First-principles data

r²SCAN predicts that Y8CuAl3 (No. 186) has a total magnetic moment of 0.00 μB per formula unit.
r²SCAN gives TbNiAl4Ge2 (No. 166) (remark: 4f moments left out) a total magnetic moment per formula unit of 0.00 μB.
LDA gives MnC2O6 (No. 148) a magnetic moment of 3.00 μB/formula unit.
r²SCAN predicts that Ta4Ge (Pnnm) has a net magnetic moment per formula unit of 0.00 μB.
r²SCAN gives BeScAlO4 (Pnma) a total spin moment of 0.00 μB per formula unit.
vdW-DF3-opt2 gives CeAl2 (Fd-3m) a magnetic moment of 0.91 μB/formula unit.
r²SCAN gives V3Co2Ru4Be3 (No. 156) a net magnetic moment of 0.00 μB per formula unit.
r²SCAN predicts that BaYAgSeS2 (No. 11) has a total magnetic moment per formula unit of 0.00 μB.